Crystal & Space group & Method & Refractive index (RI) & Δn \\
\hline
monoclinic Li2SbAs & P21/c & r2SCAN, of the electrons alone, at long wavelengths & 3.779 & 0.220 \\